{"formula": "MgGa4Al4", "sg": "I4/mmm, no. 139", "xc": "r2SCAN", "unit cell volume [Å³]": 306.9, "number of formula units Z": 2}
{"formula": "MgSc3Mn2", "sg": "P4/mmm", "xc": "r2SCAN", "remark": "doubtful: it relaxed to a cell whose proportions differ from the given one's by over 8%", "volume of the conventional unit cell (Z = 1) [Å³]": 124.8, "volume per atom [Å³]": 20.81}
{"formula": "Fe4SiGe3", "sg": "R3, no. 146", "xc": "MACE-MPA-0 (machine-learned potential)", "volume of the unit cell (hexagonal axes) [Å³]": 293.6, "number of formula units Z": 3}
{"formula": "B19 TiAu", "sg": "Pmma", "xc": "HSE06", "unit cell volume (4 atoms) [Å³]": 67.58}
{"formula": "BaCuSbTe3", "sg": "P21/m, no. 11", "xc": "PBEsol", "unit cell volume [Å³]": 377.9, "number of atoms in the cell": 12}
{"formula": "HfZrW4", "sg": "F-43m, no. 216", "xc": "PBEsol", "cell volume V [Å³]": 432.2, "number of formula units Z": 4}
{"formula": "Sc4PtCdAlGa", "sg": "R3m, no. 160", "xc": "r2SCAN", "conventional cell volume (hexagonal axes, 24 atoms) [Å³]": 467.1}
{"formula": "Sc2ZrCo3", "sg": "P4/mmm", "xc": "PBEsol", "unit cell volume [Å³]": 90.05, "number of formula units Z": 1}
{"formula": "RbLi2Sb", "sg": "Fm-3m, no. 225", "xc": "PBEsol", "volume of the conventional unit cell [Å³]": 397.8, "number of formula units Z": 4, "volume per atom [Å³]": 24.86}
{"formula": "Ca3RhGa3", "sg": "C2/m, no. 12", "xc": "r2SCAN", "unit-cell volume [Å³]": 654.1, "number of atoms in the cell": 28, "volume per atom [Å³]": 23.36}
{"formula": "Sn3SSe3Te2", "sg": "P3m1, no. 156", "xc": "rev-vdW-DF2", "volume of the unit cell [Å³]": 247.5, "number of formula units Z": 1}
{"formula": "CaPd5", "sg": "P6/mmm", "xc": "r2SCAN", "unit cell volume (Z = 1) [Å³]": 107.4, "volume per atom [Å³]": 17.90}
{"formula": "orthorhombic perovskite GdCoO3", "xc": "r2SCAN+U", "cell volume V [Å³]": 211.8, "number of formula units Z": 4}
{"formula": "NaTl-type LiZn", "sg": "Fd-3m", "xc": "PBEsol", "conventional cell volume [Å³]": 223.6, "number of formula units Z": 8}
{"formula": "Cu3AlIn2Se6", "sg": "C2, no. 5", "xc": "rVV10", "conventional cell volume (Z = 2) [Å³]": 563.3}
{"formula": "ordered Mg0.5Zn0.5Fe2O4", "sg": "R3m, no. 160", "xc": "r2SCAN+U", "cell volume (hexagonal axes) [Å³]": 446.5, "number of atoms in the cell": 42}
{"formula": "K2Cu3O4", "sg": "C2/m, no. 12", "xc": "r2SCAN", "cell volume V [Å³]": 288.5, "number of formula units Z": 2}
{"formula": "monoclinic lanthanum tantalate", "xc": "SevenNet-0 (machine-learned potential)", "unit cell volume (Z = 4) [Å³]": 335.4, "volume per atom [Å³]": 13.97}
{"formula": "Cu5Ti5Ta4NbO25", "sg": "P21, no. 4", "xc": "r2SCAN", "unit cell volume [Å³]": 1098, "number of formula units Z": 2}
{"formula": "aluminium phosphate", "sg": "C222, no. 21", "xc": "r2SCAN", "unit-cell volume [Å³]": 3241, "number of atoms in the cell": 144}
{"formula": "La2EuO3", "sg": "P-3m1", "xc": "r2SCAN+rVV10", "unit cell volume [Å³]": 99.00, "number of formula units Z": 1}
{"formula": "rock-salt SnSe", "sg": "Fm-3m", "xc": "PBEsol", "unit cell volume [Å³]": 210.4, "number of atoms in the cell": 8}
{"formula": "ordered MoS0.5Se1.5", "sg": "P3m1, no. 156", "xc": "LDA", "unit cell volume [Å³]": 112.1, "number of atoms in the cell": 6}
{"formula": "SrLa2Cu6", "sg": "P6/mmm", "xc": "r2SCAN", "unit cell volume [Å³]": 190.9, "number of atoms in the cell": 9}